Zn11RhLa (space group C2/m, #12) by r2SCAN meta-GGA -> plasma energy 4.18 eV, root mean square (RMS) electron velocity on the Fermi surface 5.83 ×10⁵ m/s, resistivity–mean free path product (ρλ) 17.7 ×10⁻¹⁶ Ω m², smallest principal plasma frequency 3.54 eV, maximum plasma frequency 4.63 eV, resistivity × MFP along the best axis 15.5 ×10⁻¹⁶ Ω m²
Tc4PuAs2 (space group Cmmm, #65) by r2SCAN meta-GGA -> plasma energy 1.31 eV, root mean square (RMS) electron velocity on the Fermi surface 2.16 ×10⁵ m/s, resistivity–mean free path product (ρλ) 66.9 ×10⁻¹⁶ Ω m², smallest principal plasma frequency 0.75 eV, maximum plasma frequency 1.55 eV, resistivity × MFP along the best axis 48.6 ×10⁻¹⁶ Ω m²
Pd3YBa4O12 (space group R-3m, #166) by r2SCAN meta-GGA -> plasma energy 0.65 eV, root mean square (RMS) electron velocity on the Fermi surface 0.79 ×10⁵ m/s, resistivity–mean free path product (ρλ) 103 ×10⁻¹⁶ Ω m², smallest principal plasma frequency 0.57 eV, maximum plasma frequency 0.79 eV, resistivity × MFP along the best axis 77.6 ×10⁻¹⁶ Ω m²
Sn3Pt2RuLa3 (space group P-62m, #189) by r2SCAN meta-GGA -> plasma energy 2.96 eV, root mean square (RMS) electron velocity on the Fermi surface 3.61 ×10⁵ m/s, resistivity–mean free path product (ρλ) 22.2 ×10⁻¹⁶ Ω m², smallest principal plasma frequency 2.88 eV, maximum plasma frequency 3.13 eV, resistivity × MFP along the best axis 19.5 ×10⁻¹⁶ Ω m²
AlInBa2 (space group Amm2, #38) by r2SCAN meta-GGA -> plasma energy 1.50 eV, root mean square (RMS) electron velocity on the Fermi surface 1.91 ×10⁵ m/s, resistivity–mean free path product (ρλ) 45.6 ×10⁻¹⁶ Ω m², smallest principal plasma frequency 1.14 eV, maximum plasma frequency 1.84 eV, resistivity × MFP along the best axis 31.9 ×10⁻¹⁶ Ω m²
AlGaBa3Ge2 (space group Imm2, #44) by r2SCAN meta-GGA -> plasma energy 2.08 eV, root mean square (RMS) electron velocity on the Fermi surface 3.83 ×10⁵ m/s, resistivity–mean free path product (ρλ) 45.4 ×10⁻¹⁶ Ω m², smallest principal plasma frequency 0.66 eV, maximum plasma frequency 2.88 eV, resistivity × MFP along the best axis 24.9 ×10⁻¹⁶ Ω m²
Nb2AmCs2O7 (space group Cmcm, #63) by r2SCAN meta-GGA -> plasma energy 0.85 eV, root mean square (RMS) electron velocity on the Fermi surface 1.38 ×10⁵ m/s, resistivity–mean free path product (ρλ) 113 ×10⁻¹⁶ Ω m², smallest principal plasma frequency 0.03 eV, maximum plasma frequency 1.05 eV, resistivity × MFP along the best axis 67.7 ×10⁻¹⁶ Ω m²
TiFe2Sb (space group Fm-3m, #225) by r2SCAN meta-GGA -> plasma energy 3.45 eV, root mean square (RMS) electron velocity on the Fermi surface 4.71 ×10⁵ m/s, resistivity–mean free path product (ρλ) 20.6 ×10⁻¹⁶ Ω m²
Al2Ir2NiZr3Mg (space group Amm2, #38) by r2SCAN meta-GGA -> plasma energy 3.44 eV, root mean square (RMS) electron velocity on the Fermi surface 3.65 ×10⁵ m/s, resistivity–mean free path product (ρλ) 17.2 ×10⁻¹⁶ Ω m², smallest principal plasma frequency 2.10 eV, maximum plasma frequency 5.02 eV, resistivity × MFP along the best axis 8.80 ×10⁻¹⁶ Ω m²
ReHo2C2 (space group Pnma, #62) by r2SCAN meta-GGA -> plasma energy 2.58 eV, root mean square (RMS) electron velocity on the Fermi surface 3.21 ×10⁵ m/s, resistivity–mean free path product (ρλ) 26.7 ×10⁻¹⁶ Ω m², smallest principal plasma frequency 2.28 eV, maximum plasma frequency 2.85 eV, resistivity × MFP along the best axis 21.0 ×10⁻¹⁶ Ω m²
IrCrCe2P2O2 (space group P-4m2, #115) by r2SCAN meta-GGA -> plasma energy 1.86 eV, root mean square (RMS) electron velocity on the Fermi surface 1.75 ×10⁵ m/s, resistivity–mean free path product (ρλ) 32.2 ×10⁻¹⁶ Ω m², smallest principal plasma frequency 1.00 eV, maximum plasma frequency 2.17 eV, resistivity × MFP along the best axis 25.9 ×10⁻¹⁶ Ω m²
HfTiAs2 (space group P-6m2) by r2SCAN meta-GGA -> plasma energy 2.44 eV, root mean square (RMS) electron velocity on the Fermi surface 3.22 ×10⁵ m/s, resistivity–mean free path product (ρλ) 28.7 ×10⁻¹⁶ Ω m², smallest principal plasma frequency 1.87 eV, maximum plasma frequency 2.68 eV, resistivity × MFP along the best axis 25.0 ×10⁻¹⁶ Ω m²
IrTa7 (space group Pm-3, #200) by r2SCAN meta-GGA -> plasma energy 3.86 eV, root mean square (RMS) electron velocity on the Fermi surface 3.33 ×10⁵ m/s, resistivity–mean free path product (ρλ) 11.9 ×10⁻¹⁶ Ω m²
Zr2RuRh (space group P4/mmm) by r2SCAN meta-GGA -> plasma energy 5.05 eV, root mean square (RMS) electron velocity on the Fermi surface 4.95 ×10⁵ m/s, resistivity–mean free path product (ρλ) 10.3 ×10⁻¹⁶ Ω m², smallest principal plasma frequency 5.03 eV, maximum plasma frequency 5.09 eV, resistivity × MFP along the best axis 9.98 ×10⁻¹⁶ Ω m²
Sr2MnPt4Ge3 (space group P-4m2) by r2SCAN meta-GGA -> plasma energy 3.21 eV, root mean square (RMS) electron velocity on the Fermi surface 4.36 ×10⁵ m/s, resistivity–mean free path product (ρλ) 22.6 ×10⁻¹⁶ Ω m², smallest principal plasma frequency 1.34 eV, maximum plasma frequency 3.81 eV, resistivity × MFP along the best axis 16.4 ×10⁻¹⁶ Ω m²
Au2AgPdCa4 (space group R-3m, #166) by r2SCAN meta-GGA -> plasma energy 5.58 eV, root mean square (RMS) electron velocity on the Fermi surface 6.46 ×10⁵ m/s, resistivity–mean free path product (ρλ) 11.3 ×10⁻¹⁶ Ω m², smallest principal plasma frequency 5.44 eV, maximum plasma frequency 5.65 eV, resistivity × MFP along the best axis 11.1 ×10⁻¹⁶ Ω m²